Task: estimate the r²SCAN+rVV10 result for PbSn2GeBr8 in P2/m.
Answer: mean Bader charge on lead atoms 1.22 e, mean Bader charge on tin atoms 1.22 e, mean Bader charge on germanium atoms 1.03 e and mean Bader charge on bromine atoms -0.58 e

Task: estimate the r²SCAN result for Zr4FeCoAs2 in Pm.
Answer: mean Bader charge on zirconium atoms 1.44 e, mean Bader charge on iron atoms -1.20 e, mean Bader charge on cobalt atoms -1.44 e and mean Bader charge on arsenic atoms -1.55 e

Q: What does r²SCAN+U+rVV10 give for Fe2HCl6 in P-1?
A: The mean Bader charge on iron atoms is 1.44 e, the mean Bader charge on hydrogen atoms is 0.40 e and the mean Bader charge on chlorine atoms is -0.55 e.

Q: What does r²SCAN give for K4Zn2GeSi in Amm2?
A: The mean Bader charge on potassium atoms is 0.73 e, the mean Bader charge on zinc atoms is -0.24 e, the mean Bader charge on germanium atoms is -1.27 e and the mean Bader charge on silicon atoms is -1.17 e.

Q: What does r²SCAN give for Ir1 Mg2 Ni3 in P63/mmc, #194?
A: The mean Bader charge on magnesium atoms is 1.61 e, the mean Bader charge on nickel atoms is -0.52 e and the mean Bader charge on iridium atoms is -1.67 e.

Q: What does r²SCAN+U+rVV10 give for CuCo2Br6 in C2/c?
A: The mean Bader charge on copper atoms is 0.81 e, the mean Bader charge on cobalt atoms is 1.09 e and the mean Bader charge on bromine atoms is -0.50 e.

Q: What does r²SCAN give for Ca2Ni3CuSn4 in P-4m2?
A: The mean Bader charge on calcium atoms is 1.42 e, the mean Bader charge on nickel atoms is -0.62 e, the mean Bader charge on copper atoms is -0.36 e and the mean Bader charge on tin atoms is -0.15 e.

Task: estimate the r²SCAN+rVV10 result for BaAg2AsS4 in I222.
Answer: mean Bader charge on silver atoms 0.38 e, mean Bader charge on barium atoms 1.52 e, mean Bader charge on arsenic atoms 0.96 e and mean Bader charge on sulfur atoms -0.81 e

Q: What does r²SCAN+U give for nickel sulfate in Pmn21, #31?
A: The mean Bader charge on nickel atoms is 1.46 e, the mean Bader charge on sulfur atoms is 4.08 e and the mean Bader charge on oxygen atoms is -1.38 e.

Task: estimate the r²SCAN result for Mg1 Y5 in Cm, #8.
Answer: mean Bader charge on yttrium atoms 0.20 e and mean Bader charge on magnesium atoms -0.82 e

Task: estimate the r²SCAN result for LaRhGa2 in Cmmm.
Answer: mean Bader charge on lanthanum atoms 1.54 e, mean Bader charge on rhodium atoms -1.08 e and mean Bader charge on gallium atoms -0.23 e

Q: What does r²SCAN give for UOs2 in Fd-3m?
A: The mean Bader charge on uranium atoms is 1.41 e and the mean Bader charge on osmium atoms is -0.70 e.